Calculations on orthorhombic Fr2Rh3S4 (#69) with r2SCAN+rVV10 yield an energy above hull of 0.0 meV/atom, a density of 6.24 g/cm³ and a formation energy with spin-orbit coupling of -0.822 eV/atom.

With r2SCAN+U, we obtain for triclinic NaCaFe2Si4O12 (#1) a formation energy of -2.79 eV per atom.

Calculations on monoclinic La4MnCl5 (#12) with r2SCAN+rVV10 yield a site moments (Mn) of 2.40 μB.

Calculations on orthorhombic InGaS3 (#36) with r²SCAN yield a shear modulus of 15 GPa and a Young's modulus of 38 GPa.

With r²SCAN, we obtain for tetragonal BaAu2O2 (#141) a magnetic moment of 0.00 μB per atom.

Calculations on TlMnCrO6 (C2) with r2SCAN+U yield a formation energy of -1.50 eV per atom.

Calculations on monoclinic Pt6B (#15) with r²SCAN yield a unscreened plasma energy of free electrons of 5.78 eV, a least unscreened plasma energy over polarisations of 5.35 eV, a plasmonic quality −ε1/ε2 at 633 nm of 0.82, a sunlight absorbed by an opaque piece of 27 %, a daylight through a 10 nm film of 25 % and a width of hyperbolic range of 0.00 eV.

Calculations on SrAl2TiO6 (R32) with r²SCAN yield an electron effective mass of 1.51 electron masses.